DFT results

Formula, Symmetry, Functional, Remark, Result
lithium palladium chloride Li2PdCl6, "P-1, No. 2", r²SCAN+rVV10, -, net moment m per formula unit 0.00 Bohr magnetons
Na3SbS3, R3m, r²SCAN, -, total magnetic moment 0.00 μB per formula unit
barium nickel tin oxide Ba9Ni4Sn5O27, "R-3m, No. 166", r²SCAN, -, net magnetic moment 0.00 μB/formula unit
Co4Pb2O9F2, "C2/m, No. 12", PBE+U, another spin order may be lower, magnetic moment 9.93 μB/formula unit
manganese sulfide, "I-4m2, No. 119", HSE03, -, total magnetic moment per formula unit 0.00 μB
calcium hexafluoroplumbate, "P42/m, No. 84", r²SCAN+rVV10, -, net moment m per formula unit 0.00 Bohr magnetons
scandium manganese fluoride ScMn2F8, "I-42m, No. 121", r²SCAN, another spin order may be lower, total spin moment per formula unit 9.00 μB
gold copper iron oxide AuCuFe2O4, "P-6m2, No. 187", r²SCAN, another spin order may be lower, magnetic moment 9.97 μB/formula unit
potassium americium oxide K5AmO6, "C2/m, No. 12", r²SCAN, -, net magnetic moment 2.00 μB per formula unit
Mn-Fe-Al compound MnFe2Al, "Fm-3m, No. 225", PBEsol+SOC, not the ground state, total magnetic moment 5.03 μB/formula unit
Sr8HfTi7O24, I4mm, r²SCAN, -, magnetic moment 0.00 μB/formula unit
yttrium zinc gallium oxide YZnGaO4, "Cm, No. 8", r²SCAN, -, total magnetic moment per formula unit 0.00 μB